Simulation summary

Within DFT (r2SCAN), the (100) surface of Nb4Fe2N (Fd-3m) is found to have a γ_surf of 3.0 J m⁻².